First-principles data

Ag2SrZn2Zr (P-3m1, No. 164) by PBEsol (remark: doubtful) → unscreened plasma frequency along c 2.012 eV, bulk resistivity × MFP, c direction 45.50 10⁻¹⁶ Ω m²
Ti4SbN2S (P-6m2) by MACE-MPA-0 (machine-learned potential) → lowest optical phonon frequency at Γ (imaginary shown as negative) 93.58 cm-1
Cu4Ir3Pt (C2/m, No. 12), Au_Cu (next to 6 Cu and 6 Ir), 1 out of 16 by vdW-DF2 → electronic density of states near the Fermi level (within about 0.4 eV) 1.089 states/eV per atom
N3WY (C2/c, No. 15), hole carriers by r2SCAN with spin–orbit coupling → Seebeck coefficient at 300 K and a carrier concentration of 1e+18 cm⁻³ 542 uV/K, Seebeck coefficient at 300 K and a carrier concentration of 1e+19 cm⁻³ 345 uV/K, Seebeck coefficient at 300 K and a carrier concentration of 1e+20 cm⁻³ 157 uV/K, Seebeck coefficient at 300 K and a carrier concentration of 1e+21 cm⁻³ 50 uV/K
C10H5ClF2As2OS (P-1) by mTASK → calculated band gap E_g 2.58 eV
Ag2AlGaTe4 (I-4, No. 82) by DD-RSH-CAM with spin-orbit coupling → calculated band gap E_g 1.71 eV
Li3O8Ti4 (P-4m2, No. 115), wavelength: 555, thickness: 200 by PBEsol → minimum plasma frequency over polarization directions 0.90 eV, middle principal plasma frequency normalised by the highest 1, energy width ΔE of the transparent range above the lowest plasmon resonance 0.58 eV, reflectance (555 nm) 9 %, −ε′/ε″ (555 nm) 0.00, L* 44
Ni4P2Sc (P42/mnm, No. 136) by r2SCAN → ε″ (interband, 3 eV) 11, ε″ (interband, 5 eV) 6.8